First-principles data

HfTa3Cr4 (space group P4/mmm) by PBEsol+DMFT => Sommerfeld coefficient γ 34.176 mJ/(mol K²)